{"formula": "Fr2PtO2", "sg": "I4/mmm", "xc": "HSE06 hybrid DFT", "maximum absolute site-projected moment within Pt spheres [μB]": 0.74, "maximum absolute site-projected moment within O spheres [μB]": 0.44}
{"formula": "NiRuSbO6", "sg": "P-31c, No. 163", "xc": "HSE06 hybrid DFT", "maximum absolute site-projected moment within Ni spheres [μB]": 1.74, "maximum absolute site-projected moment within Ru spheres [μB]": 1.60, "maximum absolute site-projected moment within O spheres [μB]": 0.11}
{"formula": "Ba3Ta2VO9", "sg": "P-3m1, No. 164", "xc": "HSE06 hybrid DFT", "maximum absolute site-projected moment within V spheres [μB]": 2.13}
{"formula": "RbNiAsBr6", "sg": "P312, No. 149", "xc": "HSE06 hybrid DFT", "maximum absolute site-projected moment within Ni spheres [μB]": 1.66}